Simulation summary

At the r²SCAN level, CaPd₂Si₂ (I4/mmm) (species: O2) shows an energy released on O₂ uptake of 9.63 eV per molecule and a first-step O₂ uptake by mass of 6.9 %.

According to r2SCAN+rVV10, orthorhombic NiSi (Pnma) (species: O2) has an energy released on O₂ uptake of 8.84 eV per molecule and a first-step O₂ uptake by mass of 18.4 %.